First-principles data

a (100)-oriented tetragonal Co4Zn surface [I4/m, tetragonal] (8.3 Å slab) was studied in HISS (remark: doubtful: the cells may be in different spin or electronic states, so their differences needn't come from the stated change), where its mean density of states in a window of roughly ±0.2 eV centred on E_F equals 0.159 states/eV per atom, its DOS spin polarization near E_F equals 14.48 % and its maximum local spin moment equals 2.108 Bohr magnetons.

CsPaTeO6 [Imma] was studied in hybrid DFT (HSE06), where its computed band gap equals 4.0 eV.

cubic Zr4Rh4SbAs3 [P-43m, cubic] (ε_[001] = -2.25%, uniaxial) was studied in GLLB-SC (remark: doubtful), where its electron effective mass m* equals 0.32 m_0.

Within HSE06+SOC, p-type transport in rhombohedral BaNb2V2O11 [R-3m, rhombohedral] is found to have a max. power factor/τ (Seebeck magnitude ≥ 100 μV/K, T = 300 K) of 7.8 ×10¹⁰ W/(m K² s).

Within DFT (PBEsol), In [I4/mmm] is found to have a product of resistivity and electron mean free path in the ab plane of 7.309 10⁻¹⁶ Ω m² and a ρλ figure of merit for c-axis transport of 6.994 10⁻¹⁶ Ω m².

Within DFT (r2SCAN), rhombohedral La2CrAl3 [R-3m, rhombohedral] is found to have a C11 of 125 GPa, a C12 of 25.7 GPa, a C13 of 42.8 GPa, a C33 of 128 GPa, a C44 of 49.7 GPa and a C14 of -0.1 GPa.

Within r²SCAN shifted to the HSE06 gap, monoclinic GdSbO4 [P2_1/c, monoclinic] is found to have a zero-frequency electronic refractive index of 1.97, a high-frequency dielectric constant of 3.90, a refractive index n (λ = 589 nm) of 2.01, an optical birefringence (λ → ∞) of 0.043, a birefringence at 589 nm of 0.044 and a ν_d of 38.

monoclinic Be3ZnSeTe3 [Pm, monoclinic] was studied in hybrid DFT (HSE06), where its formation enthalpy equals -0.6 eV/atom.

Within DFT (r2SCAN), KLiYF5 [P21/c] is found to have a vib. free energy (50 K) of 49 meV/atom, a vib. free energy (100 K) of 47 meV/atom, a vib. free energy (200 K) of 35 meV/atom, a vib. free energy (298 K) of 14 meV/atom, a vib. free energy (600 K) of -90 meV/atom and a vib. free energy (1000 K) of -286 meV/atom.

hexagonal YMgZn [P-62m, hexagonal] was studied in DFT (r2SCAN), where its room-temperature resistivity equals 46 μΩ-cm.

tetragonal Ti2Ni2GaBi [I-42d, tetragonal] (T/K = 600) was studied in DFT (r2SCAN), where its κ_L,a equals 4.4 W/m-K, its κ_ph ∥ b equals 4.4 W/m-K and its κ_L along c equals 3.8 W/m-K.

Within r²SCAN with HSE06 band edges, Al on Y's site in YAl3N4 [Cm] (remark: Its formation energy is below zero at every Fermi level, so either the crystal takes up this defect in bulk, or a competing phase that would limit it isn't listed) is found to have a (+1/0) thermodynamic transition level above the valence band edge of 0.50 eV and a (+1/0) thermodynamic transition level below the conduction band edge of 3.21 eV.

cubic Pt4AlGa3Ge4 [P-43m, cubic] was studied in r²SCAN+SOC, where its average volume per atom equals 18 Å^3/atom.

cubic Ca6CBi2 [Fm-3m, cubic] (temperature: 900, bands: hse06, carriers: holes, doping: 19) was studied in AMSET without the carriers' screening of phonons (r²SCAN's bands fitted to HSE06's, with spin-orbit coupling), where its AMSET thermopower at 900 K for 10¹⁹ cm⁻³ hole doping equals 44 uV/K, its maximum p-type power factor at 900 K from AMSET equals 9.5 μW/(cm K²), its maximum p-type power factor along the best axis at 900 K from AMSET equals 9.5 μW/(cm K²), its p-type power factor anisotropy at 900 K (AMSET, best-axis peak over worst-axis value at the same doping) equals 1.0 and its dimensionless figure of merit at 900 K, optimized over hole concentration, for an assumed phonon thermal conductivity equals 0.75.

monoclinic Zr2ZnGa [P2_1/m, monoclinic] was studied in DFT (r2SCAN), where its abs(C_Q) for Ga equals 17.5 MHz and its position of the highest-frequency peak in the gallium NQR spectrum equals 8.94 MHz.

monoclinic Ba4SnGe [C2/c, monoclinic] was studied in DFT (r2SCAN), where its Ba 5p electron count per atom (filled states) equals 6.0, its occupied Ba 5p band centre relative to E_F equals -14.27 eV, its Sn 5s electron count per atom (filled states) equals 1.7, its occupied Sn 5s band centre relative to E_F equals -6.40 eV, its Sn 5p electron count per atom (filled states) equals 4.3 and its occupied Sn 5p band centre relative to E_F equals -0.98 eV.

The (100) surface of InGa4As2Sb3 [I-4m2] (8.5 Å film) was studied in HISS, where its surface IP equals 5.1 eV.

orthorhombic Mg2GeO4 [Imma, orthorhombic] was studied in DFT (r2SCAN), where its band center of the strongest IR absorption equals 368 cm^-1, its intensity of the strongest IR band equals 1132 km/mol, its summed IR intensity ΣI_IR equals 4284 km/mol and its largest ω_LO among the polar modes equals 797 cm^-1.

Within perturbation theory (r²SCAN), Li2SrGeTe4 [I-42m] is found to have an AMSET input high-frequency relative permittivity of 6.9.

Within Boltzmann equation in PET-OMat, on a structure that the potential relaxed and DFT didn't, orthorhombic Fe2Rh2As2O9 [Pbam, orthorhombic] (temperature: 300) is found to have an off-diagonal share of the lattice thermal conductivity at 300 K in an MLIP-based BTE calculation of 7.00 %, a Γ_4ph/Γ_total of heat-carrying modes (300 K, BTE, ML potential) of 9.0 %, a phonon mean-free-path at a normalised accumulated thermal conductivity of 0.5 at 300 K (Peierls–Boltzmann equation, ML interatomic potential) of 43.4 nm, a κ_L along a at 300 K (MLIP, BTE) of 5.07 W/m-K, a lattice thermal conductivity along the b axis at 300 K from the Boltzmann transport equation with a machine-learning potential of 5.60 W/m-K and a κ_L,c(300 K) from MLIP + phonon BTE of 8.01 W/m-K.

Within DFT (r2SCAN), tetragonal Rb2AgNbO4 [I-42m, tetragonal] is found to have a lowest optical phonon frequency at Γ (imaginary shown as negative) of 20.60 cm^-1, an orientationally averaged electronic relative permittivity ε_r,∞ of 3.097, a zero-frequency electronic refractive index (directional average) of 1.760 and a birefringence (n_e − n_o) of -0.098.

Na2PaSb2Se6 [C2/m] was studied in r²SCAN+rVV10, where its local magnetic moment on Pa equals 0.98 Bohr magnetons.

BaMg2(PO4)2 [R-3] was studied in DFT (r2SCAN), where its conduction-band effective mass parallel to the ab plane equals 0.45 m_0 and its effective mass of electrons along the crystallographic c axis equals 0.45 m_0.

Hf2V2C3 [C2/m] was studied in hybrid DFT (HSE06), where its mean density of states in a window of roughly ±0.2 eV centred on E_F equals 0.269 states/eV per atom.